First-principles data

Within DFT (r2SCAN), O$_6$PbSr$_2$Ti (P2$_1$/c) is found to have a net magnetic moment of 0.0 μB per atom. Within r²SCAN+rVV10, RbMnAs (P4/nmm) is found to have a net magnetic moment of 0.0 μB per atom. FeAuI4 (I-4) was studied in DFT (r2SCAN), where its net magnetic moment equals 0.0 μB per atom. B$_2$C$_2$Mg (I4/mcm) was studied in DFT (r2SCAN), where its net magnetic moment equals 0.0 μB per atom. Within r²SCAN+rVV10, InSnTeI (Pm) is found to have a net magnetic moment of 0.0 μB per atom. GePbPdPt$_4$ (P4/mmm) was studied in DFT (r2SCAN), where its net magnetic moment equals 0.0 μB per atom. Within DFT (PBE), Zr2TiMo3 (P63/mmc) is found to have a net magnetic moment of 0.0 μB per atom. Within PBE0, Y2Ti2O7 (P21) is found to have a net magnetic moment of 0.0 μB per atom.